Calculated properties

Compound, Symmetry, Case, Method, Remark, Result, observed
CuInO, P-3, -, DFT (r2SCAN), -, density 7.66 g/cm^3; signed distance to the hull of all other phases (positive above) 140 meV atom⁻¹; cohesive energy per atom 3.95 eV/atom; total density of states (TDOS) at E_F 0.23 per eV per atom, -
BiLaCaSrO6, Pc, -, r2SCAN+rVV10, -, density 6.44 g/cm^3; signed distance to the hull of all other phases (positive above) -26 meV atom⁻¹; cohesive energy per atom 5.51 eV/atom, -
Ni2Sr3LiN3, Cccm, -, DFT (r2SCAN), -, density 4.61 g/cm^3; signed distance to the hull of all other phases (positive above) 13 meV atom⁻¹; cohesive energy per atom 4.03 eV/atom, -
Pd2YBa, Pmmn, -, DFT (r2SCAN), -, density 6.74 g/cm^3; signed distance to the hull of all other phases (positive above) 43 meV atom⁻¹; cohesive energy per atom 4.30 eV/atom; total density of states (TDOS) at E_F 0.67 per eV per atom, -
SnIn2Nb, P-1, no spin, DFT (r2SCAN), -, density 7.79 g/cm^3; cohesive energy per atom 3.66 eV/atom; total density of states (TDOS) at E_F 0.367 per eV per atom, -
SnZnRuZr, F-43m, -, r2SCAN+rVV10, -, density 9.20 g/cm^3; cohesive energy per atom 4.80 eV/atom, -
V2ZrO5, Cmcm, -, r2SCAN+U, -, density 4.61 g/cm^3; signed distance to the hull of all other phases (positive above) 290 meV atom⁻¹, -
Cd2AsSe4F, P2_1, -, r2SCAN+rVV10, -, density 5.24 g/cm^3; signed distance to the hull of all other phases (positive above) 58 meV atom⁻¹; cohesive energy per atom 2.91 eV/atom, -
Au4Ag3, Immm, -, DFT (r2SCAN), -, density 15.13 g/cm^3; signed distance to the hull of all other phases (positive above) 4 meV atom⁻¹; cohesive energy per atom 3.23 eV/atom; total density of states (TDOS) at E_F 0.26 per eV per atom, -
a-In₀.₉₅Ge₀.₀₅Ox, -, -, r2SCAN+rVV10, a learned potential made the glass, density 6.78 g/cm^3, -
NbFexRh1−xP (x = 0.25), Pnma, disordered solid solution, DFT (r2SCAN), -, density 8.63 g/cm^3, -
MoPt15S16, I-4, -, DFT (r2SCAN), -, density 10.52 g/cm^3; signed distance to the hull of all other phases (positive above) 97 meV atom⁻¹; cohesive energy per atom 4.79 eV/atom, -
Bi2CaO6, I4/m, -, DFT (r2SCAN), -, density 5.80 g/cm^3; signed distance to the hull of all other phases (positive above) 120 meV atom⁻¹; cohesive energy per atom 4.02 eV/atom, -
moganite-type AlPO4, P2/c, -, DFT (r2SCAN), -, density 2.62 g/cm^3; signed distance to the hull of all other phases (positive above) -78 meV atom⁻¹; cohesive energy per atom 5.91 eV/atom, AlPO4 (phase not stated): density = 2.56 g/cm³ (296 K)
AgY, Cmcm, -, DFT (r2SCAN), elastically unstable, density 6.63 g/cm^3, -
HgCd3As2Br2, P2/m, -, r2SCAN+rVV10, -, density 6.16 g/cm^3; cohesive energy per atom 2.18 eV/atom, -